Computed values

We ran PBEsol+DMFT on a (0001) film of AgRu2Y4 (≈8-Å-thick layer with the outermost Y substituted by La, indices in the ordered crystal's lattice basis) and found that its electronic specific heat coefficient Cel/T is 7.735 mJ/(mol K²).

We ran DFT-r2SCAN on InYN2 [I41/amd, no. 141] and found that its entropy at 298.15 K is 92.64 J/(mol K).

We ran r2SCAN+U on MgFe(CO3)2 [P-1] and found that its S_vib(50 K) is 5 J/(mol K), its S_vib(100 K) is 28 J/(mol K), its S_vib(200 K) is 89 J/(mol K), its S_vib(298 K) is 143 J/(mol K), its S_vib(600 K) is 268 J/(mol K) and its S_vib(1000 K) is 380 J/(mol K).

We ran DFT-r2SCAN on Cu2LuNaP2 [P-3m1, no. 164] and found that its energy above the hull (EAH) is 0.0 meV/atom, its cohesion energy is 4.15 eV atom⁻¹, its DOS at EF is 0.11 per eV per atom, its bare Sommerfeld coefficient is 1.56 mJ/(mol K²) and its density ρ is 6.14 g/cm3.

When Ca3ErTi4O12 [Pm] is calculated with r2SCAN+U, the energy above the hull (EAH) is 0.0 meV/atom, the DOS at EF is 0.16 per eV per atom, the bare Sommerfeld coefficient is 7.6 mJ/(mol K²), the density ρ is 4.98 g/cm3 and the total moment (4f moments not included) is 1 μB per formula unit.

When Al2Ti6C [Fm-3m, no. 225] is calculated with DFT-r2SCAN, the isochoric molar heat capacity at 50 K is 34.2 J/(mol K), the isochoric molar heat capacity at 100 K is 105.3 J/(mol K), the isochoric molar heat capacity at 200 K is 172.8 J/(mol K), the isochoric molar heat capacity at 298 K is 196.2 J/(mol K), the isochoric molar heat capacity at 600 K is 216.0 J/(mol K) and the isochoric molar heat capacity at 1000 K is 221.4 J/(mol K).

When PtRuP [F-43m, no. 216] is calculated with PBEsol+DMFT, the electronic specific heat coefficient Cel/T is 2.568 mJ/(mol K²).

We ran DFT-r2SCAN on VZn2N3 [Cmc21, no. 36] and found that its S_vib(50 K) is 6.6 J/(mol K), its S_vib(100 K) is 27.6 J/(mol K), its S_vib(200 K) is 72.6 J/(mol K), its S_vib(298 K) is 112.2 J/(mol K), its S_vib(600 K) is 199.8 J/(mol K) and its S_vib(1000 K) is 271.8 J/(mol K).